First-principles data

| Formula | Space group | Theory | Result |
|---|---|---|---|
| tetragonal V<sub>5</sub>Sb<sub>4</sub> | I4/m | r2SCAN | shear modulus 38.7 GPa; Young's modulus 96.5 GPa; Poisson ratio 0.25; density 6.68 g/cm³; hydrostatic bulk modulus 63.4 GPa; universal anisotropy index 0.47 |
| orthorhombic BaSrPdAu | Amm2 | r2SCAN | shear modulus 17.9 GPa; Young's modulus 46.4 GPa; Poisson ratio 0.30; density 7.24 g/cm³; hydrostatic bulk modulus 37.7 GPa; universal anisotropy index 0.30 |
| monoclinic Y<sub>6</sub>P<sub>3</sub>Se<sub>2</sub>S | C2/m | r2SCAN | shear modulus 58.4 GPa; Young's modulus 143 GPa; Poisson ratio 0.23; density 4.91 g/cm³; hydrostatic bulk modulus 87.4 GPa; universal anisotropy index 0.64 |
| monoclinic V<sub>3</sub>O<sub>5</sub>F<sub>3</sub> | Cc | r2SCAN+U | shear modulus 46.0 GPa; Young's modulus 111 GPa; Poisson ratio 0.21; density 3.91 g/cm³; hydrostatic bulk modulus 62.2 GPa; universal anisotropy index 0.22 |
| orthorhombic Ba<sub>2</sub>Cu<sub>3</sub>Ge<sub>5</sub> | Ibam | r2SCAN | shear modulus 38 GPa; Young's modulus 97 GPa |
| yellow-phase CsSnI<sub>3</sub> | - | r2SCAN+rVV10 | shear modulus 8.0 GPa; Young's modulus 20.5 GPa; Poisson ratio 0.29; density 4.84 g/cm³; hydrostatic bulk modulus 16.1 GPa; universal anisotropy index 0.41 |
| Ni5Cu2Sb | I4/mmm | r2SCAN | shear modulus 72 GPa; Young's modulus 192 GPa |
| Zr4C2ON | P2/m | r2SCAN | shear modulus 153 GPa; Young's modulus 376 GPa; Poisson ratio 0.23; density 6.90 g/cm³; hydrostatic bulk modulus 230 GPa; universal anisotropy index 0.07 |